formula  symmetry  functional  volume of the conventional unit cell [Å³]  number of formula units Z
intermetallic Mg4AgAu3  No. 229  PET-OMAD-S (machine-learned potential)  276.9  2